Compound & Symmetry & Theory & Remark & Result & experiment \\
\hline
RhPdSb & P4/nmm & r²SCAN & elastically unstable & ρ_calc 10.4 g/cc & - \\
amorphous Ge39Te33Se28 & - & r2SCAN+rVV10 & a learned potential made the glass & density d 5.03 g/cc & - \\
WFe₆SrO₁₃ & Fm3̄, no. 202 & r2SCAN+U & - & ρ_calc 5.20 g/cc & - \\
melt-quenched amorphous Zr₀.₅₈Pb₀.₃₇Ba₀.₀₅Ox & - & r2SCAN+rVV10 & a learned potential made the glass & volumetric mass density 6.417 g/cc; Young's modulus E 62.380 GPa; ⟨CN_cation⟩ 5.535; avg. bond length 2.247 angstrom; formation energy -2.908 eV/atom & - \\
W₂O₃I₄ & P2/m, no. 10 & r2SCAN+U+rVV10 & - & ρ_calc 6.44 g/cc & - \\
BeZn₃S₄ & Pmn2₁, no. 31 & r²SCAN & - & ρ_calc 3.81 g/cc; decomposition energy ΔEd (compound minus competing phases) 12 meV/atom; E_coh 3.53 eV/atom & - \\
a-Mo₀.₆₃B₀.₂₇Zr₀.₁ & - & r²SCAN & a learned potential made the glass & volumetric mass density 8.600 g/cc; formation energy -0.015 eV/atom & - \\
In₃Ni₂Li₃ & R3m, no. 160 & r²SCAN & - & ρ_calc 6.48 g/cc; decomposition energy ΔEd (compound minus competing phases) 27 meV/atom; N(EF) 0.40 per eV per atom & - \\
La2TcC2 & Pnma & r²SCAN & - & ρ_calc 6.88 g/cc; decomposition energy ΔEd (compound minus competing phases) -13 meV/atom; E_coh 6.21 eV/atom; N(EF) 0.38 per eV per atom & - \\
Li₁₁NaP₄ & P3m1, no. 156 & r2SCAN+rVV10 & - & ρ_calc 1.52 g/cc; decomposition energy ΔEd (compound minus competing phases) 13 meV/atom; E_coh 2.82 eV/atom & - \\
Hg₆Se₅Te & P3m1, no. 156 & r²SCAN & - & ρ_calc 7.818 g/cc; ⟨dNN⟩ 2.692 angstrom; unit-cell parameter a 4.416 angstrom; c 21.70 angstrom; mean bond length between the Hg site and its 4 nearest neighbours 2.709 angstrom & - \\
TiSiTe₃ & R3̄, no. 148 & r2SCAN+rVV10 & - & ρ_calc 5.32 g/cc & - \\
melt-quenched amorphous silicon aluminum oxynitride (Si₀.₉₅Al₀.₀₅O₀.₉₀₇N₀.₇₁₂) & - & r2SCAN+rVV10 & a learned potential made the glass & density d 2.63 g/cc & - \\
melt-quenched amorphous Zr₀.₆₂La₀.₃₈Ox & - & r2SCAN+rVV10 & a learned potential made the glass & density d 5.71 g/cc & - \\
Pt₇W & Fm3̄m, no. 225 & r²SCAN & - & ρ_calc 21.03 g/cc; decomposition energy ΔEd (compound minus competing phases) 160 meV/atom; E_coh 6.03 eV/atom; N(EF) 1.32 per eV per atom & - \\
melt-quenched amorphous Se₀.₃₇Ge₀.₃₃S₀.₃ & - & r2SCAN+rVV10 & a learned potential made the glass & volumetric mass density 3.522 g/cc; Young's modulus E 16.886 GPa; mean coordination number 2.663; avg. bond length 2.314 angstrom; formation energy -0.227 eV/atom & - \\
HfTaN & P4/nmm & r²SCAN & - & ρ_calc 14.69 g/cc; decomposition energy ΔEd (compound minus competing phases) 48 meV/atom; E_coh 7.60 eV/atom; N(EF) 0.44 per eV per atom & - \\
SnBiAgSeS₂ & P3m1, no. 156 & r2SCAN+rVV10 & - & ρ_calc 6.77 g/cc; decomposition energy ΔEd (compound minus competing phases) 49 meV/atom; E_coh 3.36 eV/atom & - \\
HgMg₁₆Sr₇P₁₆ & Cm, no. 8 & r2SCANh & - & ρ_calc 3.05 g/cc; decomposition energy ΔEd (compound minus competing phases) 36 meV/atom & - \\
Al₂AsS₄ & P4/nnc, no. 126 & r²SCAN & - & ρ_calc 2.72 g/cc & - \\
TlSe-type thallium monosulfide & - & r2SCAN+rVV10 & - & ρ_calc 7.61 g/cc; decomposition energy ΔEd (compound minus competing phases) -1 meV/atom; E_coh 3.04 eV/atom & density 7.62 g/cm³ (tetragonal) \\
erbium oxyselenide (Er₂O₂Se) & P3̄m1, no. 164 & HSE06 & - & ρ_calc 8.89 g/cc; decomposition energy ΔEd (compound minus competing phases) -78 meV/atom & - \\
Zr₃ScN₄ & Pm3̄m, no. 221 & PBEsol & - & ρ_calc 6.69 g/cc; decomposition energy ΔEd (compound minus competing phases) 0 meV/atom; N(EF) 0.28 per eV per atom & - \\
CoMgCuF₆ & C2/c, no. 15 & r2SCAN+U & - & ρ_calc 4.32 g/cc & - \\